First-principles data

| Formula | Space group | Functional | Vibrational entropy at 50 K [J/(mol K)] | Vibrational entropy at 100 K [J/(mol K)] | Vibrational entropy at 200 K [J/(mol K)] | Vibrational entropy at 298 K [J/(mol K)] | Vibrational entropy at 600 K [J/(mol K)] | Vibrational entropy at 1000 K [J/(mol K)] | experiment |
|---|---|---|---|---|---|---|---|---|---|
| LiErP₄O₁₂ | #15 | r²SCAN | 18 | 68 | 176 | 275 | 508 | 713 | - |
| Ba₂Sr₂P₂O | #139 | r2SCAN+rVV10 | 42.0 | 107.8 | 204.4 | 268.1 | 386.4 | 474.6 | - |
| CuAlCOCl4 | P-1 | r2SCAN+rVV10 | 44.0 | 104.8 | 196.8 | 261.6 | 387.2 | 484.0 | - |
| Ag3TaS4 | P-43m | r2SCAN+rVV10 | 60.8 | 126.4 | 226.4 | 296.0 | 428.8 | 529.6 | - |
| NiB₂S₄O₁₆ | #15 | r2SCAN+U | 28 | 87 | 214 | 329 | 612 | 869 | - |
| α-NaAlO₂ | - | r²SCAN | 0.8 | 6.8 | 30.4 | 55.2 | 113.2 | 161.2 | NaAlO2 (Pna21): standard entropy 70.7 J/(mol K) (298 K) |
| LaSbO₄ | #14 | r²SCAN | 11.4 | 36.0 | 85.8 | 127.8 | 217.8 | 291.0 | - |
| NbP₂ | #12 | r²SCAN | 1.8 | 11.7 | 39.6 | 63.3 | 111.3 | 148.5 | - |
| Ba₄CeMn₃O₁₂ | #166 | r2SCAN+U | 44 | 138 | 318 | 464 | 774 | 1018 | - |
| GdBiO4 | C2/c | r²SCAN | 11.4 | 38.4 | 91.8 | 135.6 | 228.6 | 301.8 | - |
| monoclinic perovskite LaVO₃ | - | r2SCAN+U | 7.0 | 26.5 | 69.0 | 105.5 | 182.5 | 244.0 | - |
| LaRu₃B₂ | #191 | r²SCAN | 18.0 | 55.2 | 119.4 | 167.4 | 263.4 | 337.8 | - |
| CdZnO₂ | #115 | r²SCAN | 12.8 | 34.8 | 72.8 | 103.2 | 166.0 | 215.2 | - |
| CrMoS₄ | #187 | r2SCAN+rVV10 | 6.6 | 27.0 | 81.0 | 127.8 | 222.6 | 297.0 | - |
| YC₂ | #12 | r²SCAN | 2.4 | 12.0 | 34.2 | 53.1 | 94.8 | 129.6 | YC2 (I4/mmm): standard entropy 13 cal/(mol K) (298 K) |
| Ca₂N₂F | #15 | r²SCAN | 5.0 | 23.5 | 68.0 | 105.0 | 181.5 | 242.0 | - |
| NaBe4SbO7 | P63mc | r²SCAN | 5 | 30 | 94 | 160 | 330 | 481 | - |
| Ca₆Se₅S | #12 | r2SCAN+rVV10 | 32 | 126 | 288 | 398 | 601 | 754 | - |
| pyrite-type PdF₂ | - | r²SCAN | 5.4 | 21.0 | 52.8 | 77.4 | 126.0 | 163.5 | - |
| Ba₃(BO₃)P | #194 | r²SCAN | 32.8 | 89.6 | 176.0 | 236.8 | 356.8 | 452.8 | - |
| BaSrSn | #62 | r²SCAN | 32.7 | 73.2 | 121.8 | 150.9 | 202.8 | 240.9 | - |
| GaAsSeS3 | P1 | r2SCAN+rVV10 | 24.6 | 66.6 | 136.8 | 188.4 | 286.8 | 361.8 | - |
| Ge₅Te₆ | #166 | r2SCAN+rVV10 | 84 | 213 | 385 | 491 | 680 | 820 | - |
| InSbS | Cm | r2SCAN+rVV10 | 20.7 | 48.3 | 89.4 | 117.0 | 167.7 | 205.5 | - |
| Ba₂NbWN₅ | #36 | r²SCAN | 25.2 | 72.0 | 153.0 | 216.9 | 351.9 | 460.8 | - |
| Sr4Mn3O8Cl2 | I4/mmm | r2SCAN+U+rVV10 | 22 | 97 | 258 | 389 | 656 | 865 | - |
| LaCo₂As₂ | #139 | r²SCAN | 16.0 | 55.5 | 122.0 | 167.5 | 252.0 | 315.0 | - |
| SrZnB₂O₅ | #5 | r²SCAN | 15.3 | 48.6 | 112.5 | 164.7 | 282.6 | 384.3 | - |
| orthorhombic Y₂TiO₅ | - | r²SCAN | 6.4 | 30.4 | 92.8 | 148.0 | 268.0 | 364.8 | - |
| BaSr4O5 | C2/m | r²SCAN | 23 | 87 | 205 | 291 | 457 | 582 | - |
| AgSiBO₄ | #82 | r²SCAN | 9.8 | 31.5 | 74.2 | 111.3 | 202.3 | 282.1 | - |
| Ag₂CdSnSeS₃ | #8 | r2SCAN+rVV10 | 72.8 | 145.6 | 252.0 | 324.8 | 459.2 | 560.0 | - |